Simulation summary

Formula; Symmetry; Theory; Result
wurtzite beryllium monoxide; P6₃mc, hexagonal; PBE; "unit cell volume (Z = 2) 28.10 Å³; volume per atom 7.026 Å³"
AgAlGeS₄; Pc, monoclinic; HSE06; unit cell volume (14 atoms) 319.8 Å³
CoAlCl₆; C2/c, monoclinic; rev-vdW-DF2; "unit cell volume (32 atoms) 670.0 Å³; volume per atom 20.94 Å³"
WV₄; P1̄, triclinic; HSE12s; "unit cell volume 67.82 Å³; number of atoms in the cell 5"
BiMgSbO₆; P4₂nm, tetragonal; r2SCAN; unit cell volume (18 atoms) 215.3 Å³
Mg₄Zn₂STe₅; P3m1, trigonal; r2SCAN; unit cell volume (Z = 1) 289.0 Å³
NbTaN₂; P3̄m1, trigonal; PET-OMat-S (machine-learned potential); "unit cell volume 44.11 Å³; number of formula units Z 1"
TaCr₅; Cmmm, orthorhombic; SevenNet-l3i5 (machine-learned potential); unit cell volume (12 atoms) 154.1 Å³
PdSbSe3; P21/m; r2SCAN+rVV10; "unit cell volume 231.4 Å³; number of atoms in the cell 10"
KGaGeSeS3; P1; HSE06; unit cell volume (Z = 1) 197.5 Å³
NiSn2O5; P63/mmc; r2SCAN+U+rVV10; "unit cell volume (Z = 2) 191.7 Å³; volume per atom 11.98 Å³"
NaLi₂Sb; P6₃mc, hexagonal; PBEsol; unit cell volume (8 atoms) 180.5 Å³
LuY₂Ni₃Sb₃; P3m1, trigonal; PET-OMat-S+D3(BJ) (machine-learned potential); unit cell volume (Z = 1) 182.2 Å³
Ir₄SiPd; P6̄m2, hexagonal; PBE; "unit cell volume 86.74 Å³; number of atoms in the cell 6"
MnIrSi₂; C2/m, monoclinic; BEEF-vdW; "unit cell volume 97.56 Å³; number of atoms in the cell 8; volume per atom 12.19 Å³"
MgCu₂GeTe₂Se₂; Fmm2, orthorhombic; HSE06; "unit cell volume 819.3 Å³; number of formula units Z 4"
Ag₂CuAsTe₄; I4̄2m, tetragonal; r2SCAN+rVV10; "unit cell volume 468.3 Å³; number of formula units Z 2"
LiCuAl; Imma, orthorhombic; r2SCAN; unit cell volume (12 atoms) 178.0 Å³
Na₄HgP₂; R3̄m, rhombohedral; PET-OMAD-S (machine-learned potential); "unit cell volume (hexagonal axes) 544.1 Å³; number of atoms in the cell 21"
NaCaTiBiO₆; F4̄3m, cubic; r2SCAN; "unit cell volume 506.9 Å³; number of formula units Z 4"
ZrNb3Si4; Pmm2; PET-OMAD-S (machine-learned potential); unit cell volume (Z = 1) 129.9 Å³
NbFe₂Pt₃; P4/mmm, tetragonal; r2SCAN; "unit cell volume (Z = 1) 88.02 Å³; volume per atom 14.67 Å³"
FeAu; R3̄m, rhombohedral; PBEsol; "unit cell volume (hexagonal axes) 87.21 Å³; number of formula units Z 3"
BaLaZr₂SbO₅; P4/nmm, tetragonal; r2SCAN; "unit cell volume 363.2 Å³; number of formula units Z 2"
C; Fd-3m; PBEsol; "unit cell volume 44.88 Å³; number of atoms in the cell 8"
Cu2HgSnTe4; I-42m; LDA; "unit cell volume (Z = 2) 454.5 Å³; volume per atom 28.40 Å³"
RuNbO₄; Cmmm, orthorhombic; PBE; "unit cell volume 137.5 Å³; number of formula units Z 2; volume per atom 11.46 Å³"
W₄Ge₃; C2/m, monoclinic; r2SCAN; "unit cell volume 2148 Å³; number of formula units Z 20"
rock-salt zinc monoxide; -; r2SCAN; "unit cell volume 77.68 Å³; number of atoms in the cell 8"
stannous telluride (SnTe); P6₃mc, hexagonal; rVV10; unit cell volume (Z = 4) 283.9 Å³
Hf₃Rh₂IrBi₃; P3m1, trigonal; PBE; unit cell volume (Z = 1) 200.2 Å³
InGaN₂; P4̄m2, tetragonal; PBEsol; "unit cell volume 53.26 Å³; number of formula units Z 1"